{"compound": "Nb1 Se4 Zr1", "space_group": "P2/m", "method": "rVV10", "cell volume V [Å³]": 145.0, "number of atoms in the cell": 6}
{"compound": "Ta1 Ti1", "space_group": "Cmmm", "method": "EAM (force field)", "cell volume V (4 atoms) [Å³]": 71.46, "volume per atom [Å³]": 17.86}